First-principles data

Ba4PtTi2O10 (Cmce), Ti vacancy, in the growth that favours it most by r2SCAN with HSE06 band edges => defect formation energy E^f for a mid-gap Fermi level 1.79 eV
orthorhombic BaF2 (Pnma) by GW (G0W0@r2SCAN) => theoretical band gap 10.93 eV; vs observed: BaF2 (Fm-3m): band gap = 10.6 eV
Hf5ZrN6 (C2/m) by DFT-HSE06 => theoretical band gap 0.00 eV
Pd$_{2}$CuAg$_{2}$ (C2/c) by DFT-r2SCAN => formation energy from the elements -0.03 eV atom⁻¹